First-principles data

Lu2SiO5 (I41/amd) | mBEEF | unit-cell volume (32 atoms): 447.5 Å³
ScPdSn (P-62m) | PET-OMat-S (machine-learned potential) | volume of the conventional unit cell (Z = 3): 178.5 Å³